Compound	Symmetry	System	Method	Remark	Result
AgMnF5	C2/c	-	HSE06	-	theoretical band gap 0.00 eV
Cs3GaSn4	Pmmn	119Sn Mössbauer spectrum	r2SCAN	-	average isomer shift relative to CaSnO3 or SnO2 2.35 mm/s
Ba3Fe2ScO9	P-3m1	-	r²SCAN+U	-	E_f -2.51 eV per atom
Li2RaGeSe4	I-42m, no. 121	+0.8% biaxial strain in the (001) plane	PBEsol	-	wavenumber of the lowest-lying optical phonon at the Brillouin zone centre (negative if imaginary) 52.85 cm^-1
LiHoP4O12	C2/c	at 300 K	r2SCAN	-	phonon frequency below which 50% of the heat is carried for a grain size of 100 nm 63 cm^-1; phonon frequency below which 90% of the heat is carried for a grain size of 100 nm 343 cm^-1
a-SiN (atomic ratio Si:N = 42.9:57.1)	-	P_N	HSE06	this method failed its lab check in oxides; a learned potential made the glass; the carrier often lies away from the defect	standard deviation over sites of the 0/-1 transition level above the valence band edge 0.26 eV
MgCr(CO3)2	P2_1/c, no. 14	-	r²SCAN+U+rVV10	-	volume per atom 9.6 Å³/atom
MgVRh2	Fm-3m, no. 225	-	r2SCAN	-	E_f -0.46 eV per atom
Fm-3m Al (111)/R-3m B (10-11) interface, fit 2	-	-	r²SCAN+rVV10 with HSE06 band edges	this method failed a lab check: a barrier's change between two metals on one substrate	n-SBH 1.53 eV; p-SBH 0.525 eV
Ag2HgSiS3Se	Cm, no. 8	-	evGW0@PBEsol	-	theoretical minimum direct energy gap 1.296 eV
Sc2Hf2Ag	I4/mmm, no. 139	-	r2SCAN	-	bulk resistivity times mean free path along the axis where the product is largest 20.8 ×10⁻¹⁶ Ω m²; current spin polarization -5 %
BaGaAlSe4	P4/nbm, no. 125	conduction electrons	r²SCAN+SOC	-	Seebeck coefficient α for a doping density of 1e+18/cm³ at room temperature -358 μV K⁻¹; Seebeck coefficient α for a doping density of 1e+19/cm³ at room temperature -173 μV K⁻¹; Seebeck coefficient α for a doping density of 1e+20/cm³ at room temperature -49 μV K⁻¹
Pd3Se	Cmcm, no. 63	-	r2SCAN	-	modulus of rigidity 30 GPa; E 81 GPa
ZrOTe(001) slab	P4/nmm, no. 129	-	r2SCAN	-	γ_surf 0.05 J m-2
HfTi2SiO8	Pmmn, no. 59	-	r2SCAN	-	mh* (harmonic average over directions) 2.086 m₀; median photon energy hν for optical transitions 6.889 eV
MgV4O10	Pm, no. 6	-	r²SCAN+U	-	magnetic moment 0.00 Bohr magnetons per atom